Calculated properties

Within hybrid DFT (HSE06), Ti<sub>2</sub>HfSr<sub>4</sub>O<sub>10</sub> (P2<sub>1</sub>, No. 4) is found to have a volume of the unit cell (34 atoms) of 447.8 Å³.